Simulation summary

Fe0.69Co0.16Sc0.15 metallic glass | DFT (r2SCAN) (remark: a learned potential made the glass; some cells are partly ordered; this method failed its lab check) | lattice thermal conductivity at 300 K 0.88 W/m-K
amorphous Co57P25Ta18 | DFT (r2SCAN) (remark: a learned potential made the glass; this method failed its lab check) | lattice thermal conductivity at 300 K 0.58 W/m-K
Co0.73Zr0.2Cr0.07 metallic glass | DFT (r2SCAN) (remark: a learned potential made the glass; this method failed its lab check) | lattice thermal conductivity at 300 K 0.80 W/m-K
Co0.61B0.2P0.19 metallic glass | DFT (r2SCAN) (remark: a learned potential made the glass; this method failed its lab check) | lattice thermal conductivity at 300 K 0.83 W/m-K